Computed values

| formula | symmetry | case | experimental value | functional | remark | result |
|---|---|---|---|---|---|---|
| NbRhP2 | Pnma, #62 | - | - | DFT (r2SCAN) | metallic, and in good metals electrons carry most of the heat | K/μ 1.87; P-wave velocity VP 6.77 km/s; S-wave velocity VS 3.78 km/s; average sound velocity 4.21 km/s; ΘD 513 K; minimum lattice thermal conductivity κ_min 1.3 W/(m·K) |
| Cd2AsCl2 | P21/c, #14 | interstitial H, under the most favorable growth conditions for the defect | - | r2SCAN+rVV10 with HSE06 band edges | - | formation energy with the Fermi level at midgap 1.49 eV |
| BaCu3 | P63/mmc, #194 | - | - | DFT (r2SCAN) | - | Vzz at the Ba nucleus -14.4 ×10²¹ V/m²; electric field gradient asymmetry η at the barium nucleus 0.00; size of the Ba NMR quadrupolar coupling CQ 82.3 MHz; highest NQR transition frequency for Ba 41.2 MHz |
| Nb14CrB30 | P6/mmm, #191 | - | - | DFT (r2SCAN) | - | volume per atom 9 Å3/atom |
| CuTiVS4 | Pmma, #51 | - | - | hybrid DFT (HSE06) | - | calculated Eg^dir 0.32 eV |
| K2PdCl2F4 | I4/mmm, #139 | - | - | DFT (r2SCAN) | - | closest Pd–F contact distance 1.93 angstrom; closest Pd–Cl contact distance 2.30 angstrom; closest K–F contact distance 3.08 angstrom |
| Cr2GaC | R-3m, #166 | - | - | DFT (r2SCAN) | - | E_f -0.1 eV atom⁻¹ |
| UTaB4 | P6/mmm, #191 | - | - | DFT (r2SCAN) | - | absorptive part of the interband relative permittivity at 0.5 eV 86; absorptive part of the interband relative permittivity at 0.75 eV 59; absorptive part of the interband relative permittivity at 1 eV 48; absorptive part of the interband relative permittivity at 1.25 eV 37; absorptive part of the interband relative permittivity at 1.5 eV 30; absorptive part of the interband relative permittivity at 2 eV 26 |
| Cu4ZrS4 | I-42m, #121 | - | - | DFT (r2SCAN) | - | shear modulus G 35.5 GPa; E 92.8 GPa; ν 0.31; crystal density 4.76 g/cm3; B 80.3 GPa; universal elastic anisotropy index 0.21 |
| AgIn2S3I | Cm, #8 | - | - | MACE-MPA-0+D3(BJ) (machine-learned potential) | - | E_f -0.6 eV atom⁻¹ |
| Ga16TeO24F6 | P-3, #147 | - | - | r2SCAN+rVV10 | - | volume per atom 10 Å3/atom |
| C4H14F4N2O2V | P-1, #2 | - | - | hybrid DFT (HSE06) | - | size of the largest magnetic moment inside any vanadium atomic sphere 0.73 μB |
| Ti3AlC2 MAX phase | - | - | - | DFT (r2SCAN) | - | ε1 at 633 nm 6.0; imaginary relative permittivity (2nk) at 633 nm 18 |
| alpha-PbO2-type SnO2 | Pbcn | interstitial O, in the growth that favours it most | - | r2SCAN with HSE06 band edges | - | formation energy with the Fermi level at midgap 4.01 eV |
| SrPbGeS4 | P21/m, #11 | - | - | r2SCAN+rVV10 | - | occupation n_6s per Pb atom 2.0; Pb 6s-band center vs. VBM (occupied states) -6.92 eV; occupation n_6p per Pb atom 1.4; occupation n_4s per Ge atom 1.2; Ge 4s-band center vs. VBM (occupied states) -9.97 eV; occupation n_4p per Ge atom 2.3 |
| ZrNbMn2Ge2 | P4mm, #99 | - | - | DFT (r2SCAN) | - | magnetic moment 0.8 μ_B/atom |
| YSbI6 | C2, #5 | - | - | hybrid DFT (HSE06) | - | calculated Eg^dir 3.12 eV; calculated band-gap energy (incl. SOC) 2.75 eV; calculated smallest same-k valence-to-conduction gap with SOC 2.80 eV |
| Hf3Ti3CoSeS | P-6, #174 | -0.8% biaxial strain parallel to (0001) | - | r2SCAN+SOC | - | N(E) within ~0.2 eV of EF 0.564 states/eV per atom; strain energy per atom 1.151 meV/atom; average in-plane normal stress (+ tensile, − compressive) -2.027 GPa |
| Ti2AgAu | Pmm2, #25 | periodic 1/1 multilayer | - | DFT (LDA) | - | N(E) within ~0.4 eV of EF 1.284 states/eV per atom; spin polarization near the Fermi level 2.62 % |
| Zn3MoO6 | R-3 | - | - | HSE06+BSE | - | binding energy of the first direct exciton 0.671 eV; BSE refractive index at 589 nm 2.628 |
| C11H20Cl3NO3 | P21, #4 | - | - | r2SCAN+rVV10 | - | Vzz at the N nucleus 2.24 ×10²¹ V/m²; electric field gradient asymmetry η at the nitrogen nucleus 0.90; size of the N NMR quadrupolar coupling CQ 1.11 MHz; highest NQR transition frequency for N 1.08 MHz |
| KTiCl4 | C2/c, #15 | - | - | r2SCAN+U+rVV10 | - | E_f -2.0 eV atom⁻¹ |
| SnGe2F8 | C2/m, #12 | - | - | r2SCAN + spin-orbit coupling | - | energy separation of the spin-split valence bands 0.00 meV; linear spin-splitting coefficient for holes 0.00 eV Å; CB spin splitting 0.00 meV; spin-splitting coefficient αCB 0.00 eV Å |
| Hf2Fe3Ir | R-3m, #166 | - | - | DFT (r2SCAN) | - | partial DOS of Hf 5d states at EF per eV and Hf atom 0.48; partial DOS of Fe 3d states at EF per eV and Fe atom 0.51; partial DOS of Ir 5d states at EF per eV and Ir atom 0.26 |
| zincblende InP | - | uniaxial [110] strain of +0.8% | unstrained InP (F-43m): thermal conductivity = 67 W/(m K) (298 K) | DFT (r2SCAN) | - | min. optical phonon freq. at Γ (imag. as negative) 293.9 1/cm; lattice thermal conductivity at 300 K, averaged over x, y and z 74.49 W/(m·K); mean phonon thermal conductivity κph at 300 K, excluding phonon-isotope scattering 75.26 W/(m·K) |
| BaSc2Si3O10 | P21/m, #11 | missing Ba atom | - | r2SCAN with HSE06 band edges | further charges may be stable | number of unpaired electrons (q = +2) 0.00; number of unpaired electrons (q = -1) 1; number of unpaired electrons (q = -2) 0.00 |
| TlCuPuBr6 | C2/c, #15 | - | - | r2SCAN+U+rVV10 | - | Pu spin moment magnitude (with SOC) 3.94 μB |
| NaMgNiIO6 | P312, #149 | - | - | DFT (r2SCAN) | - | Ni spin moment magnitude (with SOC) 1.68 μB |
| NaCuTiS3 | Pnma, #62 | antisite Ti on the Cu sublattice | - | r2SCAN with HSE06 band edges | - | number of unpaired electrons (q = +1) 2 |
| Lu2MgFeO6 | P-1, #2 | - | - | r2SCAN+U shifted to the HSE06 gap | - | long-wavelength index of refraction 2.25; ε∞ 5.05; refractive index at 589 nm 2.41; birefringence Δn at long wavelengths 0.293; 589 nm birefringence 0.429; threshold energy for direct absorption of 1 per micrometer 2.93 eV |
| Ca2NiCu3 | P63/mmc, #194 | - | - | DFT (r2SCAN) | - | partial DOS of Ca 3d states at EF per eV and Ca atom 0.42; partial DOS of Ni 3d states at EF per eV and Ni atom 0.47; partial DOS of Cu 3d states at EF per eV and Cu atom 0.13 |
| In2Ga3Al2P7 | R3m | - | - | MACE-MPA-0 (machine-learned potential) | - | Voigt–Reuss–Hill shear modulus 38.33 GPa; modulus of elasticity (Hill average) 98.91 GPa; elastic stiffness constant C11 135.7 GPa; elastic stiffness constant C12 53.91 GPa; elastic stiffness constant C13 45.24 GPa; elastic stiffness constant C33 147.0 GPa |